Calculated properties

## gallium aluminum nitride GaAlN₂ (space group No. 26), (1 1 0) surface plane, GaAlN₂ termination above GaAlN₂, from the bulk band edges
r²SCAN results
surface ionization energy: 6.14 eV

## Ba₂SeTe (11-20) surface (space group No. 166), 19.0 Å slab
HSEsol results
surface ionization energy: 4.44 eV

## MgPSe₃, Te_Se defect in a sheet, 1 in every 24 substituted
GGA-PBEsol results
ionization energy: 5.82 eV

## bismuth magnesium manganese oxide BiMg₂MnO₆ (space group No. 146), (2-1-13) surface plane, Mg termination above O, from the bulk band edges
HSE results
surface ionization energy: 6.10 eV

## KGeTe₃ (0 0 1) surface (space group No. 2), 6.5 Å slab
HSEsol+SOC results
surface ionization energy: 3.90 eV

## Er(SeO₃)Cl (1 0 1) surface (space group No. 62), O (out of SeO) termination above Se (out of SeO) and Cl, from the bulk band edges
HSE results
remark: 4f levels left out
surface ionization energy: 8.63 eV

## barium zirconium nitride Ba₄ZrN₄ (space group No. 2), (0 1 1) surface plane, Ba termination above Ba and N, from the bulk band edges
HSE results
remark: The ionisation energy lies outside the usual range, so it may be wrong
surface ionization energy: 1.91 eV

## Sn₃(P₂O₇)₂ (1 1 -1) surface (space group No. 14), O termination above SnO, P and SnO, from the bulk band edges
r²SCAN results
surface ionization energy: 7.19 eV

## SrCu₂(BO₃)₂ (1 0 1) surface (space group No. 121), O termination above Cu, from the bulk band edges
r²SCAN results
surface ionization energy: 5.19 eV

## In₂Ga₄Te₅Se (space group No. 8), two-dimensional crystal, 1L
HSE06+D3(BJ) results
remark: doubtful
surface ionization energy: 5.50 eV

## Pb₂(HF₂)(PF₆)F₂ (1 0 1) surface (space group No. 2), Pb termination above F, from the bulk band edges
HSE results
surface ionization energy: 8.10 eV

## cesium rubidium bismuth fluoride Cs₂RbBiF₆ (space group No. 225), (1 1 0) surface plane, 2 F termination above Cs₂RbBiF₂, from the bulk band edges
HSE results
surface ionization energy: 6.34 eV

## cesium lithium vanadium oxide Cs₂LiVO₄ (space group No. 36), (1 1 0) surface plane, Cs termination above O and O, from the bulk band edges
r²SCAN results
surface ionization energy: 5.00 eV

## delafossite CuCrO₂ (01-12) surface
r2SCAN+U+rVV10 results
surface ionization energy: 5.16 eV

## KSr₂Si₄O₁₀F (1 0 0) surface (space group No. 14)
r²SCAN results
surface ionization energy: 6.51 eV

## mercury zinc sulfide HgZn₂S₃ (space group No. 156), (11-20) surface plane, 3.9 Å slab
HSE results
surface ionization energy: 6.60 eV

## Sn₂PtS₅Se, V_Sn⁰ defect (next to 6 S) in a sheet, 27-atom supercell
HSE12 results
remark: doubtful
ionization energy: 6.24 eV

## CaMgSbI, two-dimensional crystal, bilayer, 180° twist, I on top of Ca
r2SCAN+D3(BJ) results
ionization energy: 5.42 eV

## MgHgS2 (space group R3m), (01-18) surface, ending in HgS (out of MgHgS2) over MgHgS2, from the bulk band edges
r²SCAN results
surface ionization energy: 6.20 eV

## Ba2Re6S11 (space group R-3c), (10-14) surface, ending in S over S, Re and S, from the bulk band edges
r²SCAN results
surface ionization energy: 4.53 eV

## hafnium tungsten rhenium nitride HfWRe₂N₆ (space group No. 63), (3 1 4) surface plane
r²SCAN results
surface ionization energy: 5.11 eV

## calcium aluminum oxide CaAl₂O₄ (space group No. 4), (1 0 -1) surface plane
r²SCAN results
surface ionization energy: 6.89 eV

## half-Heusler ErPtSb (3 1 1) surface, half a layer of Er termination above Sb, from the bulk band edges
HSE results
remark: 4f levels left out
surface ionization energy: 3.20 eV

## K₂Cu₃(SeO₃)₄ (0 1 0) surface (space group No. 2), K termination above O, from the bulk band edges
r²SCAN results
surface ionization energy: 5.03 eV

## Sr5CaSe6 (space group C2/m), (131) surface, ending in Sr5CaSe6 over Sr5CaSe6, from the bulk band edges
HSE results
surface ionization energy: 5.06 eV

## SrBiO3 (space group P21/c), (10-1) surface, ending in O over O and O, from the bulk band edges
HSE results
surface ionization energy: 4.76 eV

## lithium vanadium oxide Li₂V₄O₁₁ (space group No. 12), (0 1 0) surface plane
r2SCAN+U+rVV10 results
surface ionization energy: 8.85 eV

## ternary skutterudite Rh₂Ge₃Se₃ (01-12) surface (space group No. 148), Se termination above Ge, from the bulk band edges
r²SCAN results
surface ionization energy: 4.80 eV

## nickel scandium chloride NiSc₇Cl₁₂ (space group No. 148), (31-42) surface plane, Sc termination above NiSc₅Cl₁₂, from the bulk band edges
HSE results
surface ionization energy: 3.84 eV

## Nb2RuPdSn2 (space group I-42d), (101) surface, ending in half a plane of NbSn over Pd, from the bulk band edges
r²SCAN results
surface ionization energy: 4.79 eV

## chalcopyrite CuAlSe₂ (1 1 0) surface, CuAlSe₂ termination above CuAlSe₂, from the bulk band edges
HSE results
surface ionization energy: 5.98 eV

## lead tin sulfide Pb₅SnS₆ (space group No. 10), (1 1 0) surface plane, 10.8 Å slab
GGA-PBEsol results
surface ionization energy: 4.61 eV